DFT results

We ran r²SCAN on Y₃Rh₄In₄ [#71] and found that its PDOS(E_F) of yttrium 4d orbitals per eV per atom of Y is 0.56, its PDOS(E_F) of rhodium 4d orbitals per eV per atom of Rh is 0.41, its PDOS(E_F) of indium 5s orbitals per eV per atom of In is 0.053 and its PDOS(E_F) of indium 5p orbitals per eV per atom of In is 0.35.
We ran r²SCAN on Dy₄RhCd [#216] and found that its PDOS(E_F) of dysprosium 5d orbitals per eV per atom of Dy is 0.87, its PDOS(E_F) of rhodium 4d orbitals per eV per atom of Rh is 0.16 and its PDOS(E_F) of cadmium 4d orbitals per eV per atom of Cd is 0.016.
We ran r²SCAN on Sr₃PdAu₂ [#65] and found that its PDOS(E_F) of strontium 4d orbitals per eV per atom of Sr is 0.70, its PDOS(E_F) of palladium 4d orbitals per eV per atom of Pd is 0.087 and its PDOS(E_F) of gold 5d orbitals per eV per atom of Au is 0.038.
We ran r2SCAN+rVV10 on CsCr5Te8 [C2/m] and found that its PDOS(E_F) of chromium 3d orbitals per eV per atom of Cr is 0.21, its PDOS(E_F) of tellurium 5s orbitals per eV per atom of Te is 0.011 and its PDOS(E_F) of tellurium 5p orbitals per eV per atom of Te is 0.21.
When LaYRu₄ [#160] is calculated with r²SCAN, the PDOS(E_F) of lanthanum 5d orbitals per eV per atom of La is 0.25, the PDOS(E_F) of lanthanum 4f orbitals per eV per atom of La is 0.083, the PDOS(E_F) of yttrium 4d orbitals per eV per atom of Y is 0.24 and the PDOS(E_F) of ruthenium 4d orbitals per eV per atom of Ru is 1.30.
We ran r²SCAN on RhPdGe2 [Pmc21] and found that its PDOS(E_F) of rhodium 4d orbitals per eV per atom of Rh is 0.43, its PDOS(E_F) of palladium 4d orbitals per eV per atom of Pd is 0.20, its PDOS(E_F) of germanium 4s orbitals per eV per atom of Ge is 0.042 and its PDOS(E_F) of germanium 4p orbitals per eV per atom of Ge is 0.22.
We ran r²SCAN on Pt12Ga3Si [P4/mmm] and found that its PDOS(E_F) of platinum 5d orbitals per eV per atom of Pt is 0.69, its PDOS(E_F) of gallium 4s orbitals per eV per atom of Ga is 0.008, its PDOS(E_F) of gallium 4p orbitals per eV per atom of Ga is 0.012 and its PDOS(E_F) of silicon 3p orbitals per eV per atom of Si is 0.014.
We ran r²SCAN on NbNi4Ag [F-43m] and found that its PDOS(E_F) of niobium 4d orbitals per eV per atom of Nb is 0.43, its PDOS(E_F) of nickel 3d orbitals per eV per atom of Ni is 0.59 and its PDOS(E_F) of silver 4d orbitals per eV per atom of Ag is 0.032.